According to vdW-DF2, RhPbBaGe2 (I4mm) has a cell volume V (10 atoms) of 272.2 Å³.

At the r2SCAN+rVV10 level, C7H6BFO3 (P-1) shows a cell volume V (Z = 2) of 336.6 Å³.

At the DFT-PBEsol level, PdNi3Pt4Si8 (Pm) shows a cell volume V of 219.8 Å³ and a number of formula units Z of 1.

At the r2SCAN+rVV10 level, Be2CuPt (P4/mmm) shows a cell volume V of 41.84 Å³ and a number of atoms in the cell of 4.

At the DFT-r2SCAN level, NiPt2Mg (Cmmm) shows a cell volume V of 112.9 Å³ and a number of atoms in the cell of 8.

At the DFT-r2SCAN level, FeTiSi (Pnma) shows a cell volume V (12 atoms) of 160.7 Å³.

According to HISS, ZrHf3Ge4Sb4 (I4mm) has a cell volume V of 491.2 Å³ and a number of formula units Z of 2.

At the r2SCAN+rVV10 level, Cu5Te2F (P1) shows a cell volume V (Z = 9) of 1228 Å³ and a volume per atom of 17.05 Å³.

At the DFT-PBE level, Ni8CoFe2Mn (P4mm) shows a cell volume V of 134.5 Å³ and a number of atoms in the cell of 12.

According to DFT-r2SCAN, SnGa3Pd4Ba2 (P-4m2) has a cell volume V (Z = 1) of 220.3 Å³.

According to MACE-MPA-0 (machine-learned potential), Ni3Cu5 (Cm) has a cell volume V of 184.8 Å³, a number of atoms in the cell of 16 and a volume per atom of 11.55 Å³.

According to rev-vdW-DF2, Hf25Te52 (R-3) has a cell volume V (hexagonal axes, 231 atoms) of 7085 Å³.

At the DFT-PBEsol level, Al2InN3 (P3m1) shows a cell volume V of 72.27 Å³ and a number of formula units Z of 1.

At the PET-MAD-S 1.6 (machine-learned potential) level, AlGaInSb3 (Cc) shows a cell volume V (Z = 4) of 744.4 Å³ and a volume per atom of 31.02 Å³.

According to r2SCAN+U, Ca7Fe2O9 (Imm2) has a cell volume V of 476.6 Å³ and a number of formula units Z of 2.

According to optB86b-vdW, Y2GeI2 (R-3m) has a cell volume V (hexagonal axes) of 480.0 Å³, a number of atoms in the cell of 15 and a volume per atom of 32.00 Å³.

At the DFT-PBEsol level, MgO (P3m1) shows a cell volume V (Z = 6) of 143.2 Å³.

At the EAM (force field) level, PdCoFe2 (Cmcm) shows a cell volume V of 195.6 Å³, a number of formula units Z of 4 and a volume per atom of 12.23 Å³.

At the SCAN level, WTa (Pmm2) shows a cell volume V (8 atoms) of 134.5 Å³.

At the SevenNet-l3i5 (machine-learned potential) level, rock-salt indium phosphide (Fm-3m) shows a cell volume V of 170.1 Å³, a number of atoms in the cell of 8 and a volume per atom of 21.26 Å³.

At the DFT-r2SCAN level, Ni2Sc2Cl (P6_3/mmc) shows a cell volume V (10 atoms) of 183.2 Å³ and a volume per atom of 18.32 Å³.

According to MACE-MPA-0 (machine-learned potential), Cu3Ti (Pm-3m) has a cell volume V (Z = 1) of 53.33 Å³ and a volume per atom of 13.33 Å³.

At the DFT-r2SCAN level, scandium vanadate (P-43m) shows a cell volume V of 78.12 Å³ and a number of atoms in the cell of 6.

At the r2SCAN+rVV10 level, C10H16CuIN4Se2 (C2/c) shows a cell volume V (Z = 4) of 1567 Å³ and a volume per atom of 11.52 Å³.